{"formula": "Sb₅Sr", "sg": "C2/m, No. 12", "xc": "r2SCAN+rVV10", "reflectivity (450 nm) [%]": 72, "reflectivity (550 nm) [%]": 70, "reflectivity (633 nm) [%]": 68, "reflectivity (650 nm) [%]": 68}
{"formula": "amorphous Al61Si39 oxynitride with 22% N", "xc": "r2SCAN with HSE06's shift", "remark": "a learned potential made the glass", "theoretical band gap energy by the Tauc method [eV]": 5.325, "n at 633 nm": 1.710}
{"formula": "Al₂CaO₈Si₂", "sg": "P2₁, No. 4", "xc": "r²SCAN", "remark": "signs depend on the cell's orientation", "piezo constant e34 [C/m²]": 0.08, "piezo constant e36 [C/m²]": -0.02}
{"formula": "Cd2TeSe", "sg": "P3m1", "case": "(10-10) surface, ending in CdSe over CdTe, from the bulk band edges", "xc": "r2SCAN+rVV10", "VBM depth below vacuum [eV]": 5.53}
{"formula": "Nb14VSn", "sg": "P4/mmm", "xc": "r²SCAN", "magnetic moment [μB per atom]": 0.00}
{"formula": "C₆H₂₃N₃NiO₇Se", "sg": "P-1, No. 2", "xc": "rVV10", "ρ [g/cm^3]": 1.856, "mean distance to the closest neighbouring atom [Å]": 1.159, "unit-cell edge length a [Å]": 7.371, "unit-cell parameter b [Å]": 8.448, "unit cell dimension c [Å]": 12.10, "mean Se-site bond distance (CN = 4) [Å]": 1.689}
{"formula": "Fe₅NiPt₄(110) surface", "sg": "Pmmm, No. 47", "case": "8.6 Å thick film", "xc": "r²SCAN", "theoretical band gap Eg [eV]": 0.00}
{"formula": "B₂Nb₄OSn", "sg": "P-6m2, No. 187", "xc": "LDA", "DOS near EF (about ±0.2 eV) [states/eV per atom]": 0.447}